Simulation summary

r2SCAN+rVV10 predicts that orthorhombic TbO$_{4}$N (space group Aem2, no. 39) has a unit cell volume (24 atoms) of 288.7 Å³.

DFT-r2SCAN predicts that tetragonal CuRu$_{2}$Nb (space group P4/mmm, no. 123) has a unit cell volume (Z = 1) of 55.97 Å³.

PET-MAD-S 1.6 (machine-learned potential) predicts that orthorhombic Ti$_{2}$Sr$_{2}$O$_{3}$Se$_{3}$ (space group Cmmm, no. 65) has a cell volume V (20 atoms) of 367.2 Å³.

DFT-r2SCAN predicts that orthorhombic Sc$_{2}$YIO$_{8}$ (space group Cmmm, no. 65) has a cell volume (24 atoms) of 301.4 Å³.

r2SCAN+rVV10 gives monoclinic Tl$_{3}$TeCl$_{7}$ (space group Cm, no. 8) a unit cell volume (22 atoms) of 706.2 Å³.

PBE+D3(BJ) gives orthorhombic K$_{2}$Te$_{3}$ (space group Pnma, no. 62) a volume of the unit cell (Z = 4) of 727.7 Å³.

MACE-MPA-0+D3(BJ) (machine-learned potential) predicts that orthorhombic SnCd$_{2}$MgO$_{4}$ (space group Amm2, no. 38) (remark: doubtful: it relaxed to a cell whose proportions differ from the given one's by over 8%) has a volume of the unit cell (Z = 2) of 233.5 Å³.

DFT-r2SCAN gives La3GaN (space group R-3c) a cell volume (hexagonal axes, Z = 6) of 779.4 Å³.

DFT-r2SCAN gives GaMo4S8 (space group F-43m) a unit cell volume of 938.6 Å³ and a number of atoms in the cell of 52.

optB88-vdW predicts that Li4 S4 Se1 Te1 (space group C2/m, monoclinic) has a cell volume V of 392.7 Å³ and a number of atoms in the cell of 20.

HSEsol gives tetragonal PbCdSe$_{2}$ (space group P4/mmm, no. 123) a conventional cell volume (4 atoms) of 101.1 Å³ and a volume per atom of 25.28 Å³.

DFT-r2SCAN gives orthorhombic CaNaBN$_{2}$ (space group Pnma, no. 62) a unit-cell volume of 290.0 Å³, a number of formula units Z of 4 and a volume per atom of 14.50 Å³.